DFT results

| Compound | Symmetry | Case | Method | Binding energy (positive if they attract) (Fermi level at the host's own trapped hole's level) [eV] | Binding energy (positive if they attract) (Fermi level at mid-gap) [eV] | Binding energy (positive if they attract) (between neutral defects) [eV] |
|---|---|---|---|---|---|---|
| monoclinic ZrO2 | P21/c | Nb on Zr's site next to interstitial O | hybrid DFT (HSE06) | -0.94 | 0.52 | 1.14 |